Task: estimate the DFT-r2SCAN result for Sc2CoAgC in P4/mmm.
Answer: N(E_F) 0.35 per eV per atom

Q: What does DFT-r2SCAN give for YbAsS in Pnma?
A: The N(E_F) is 1.36 per eV per atom.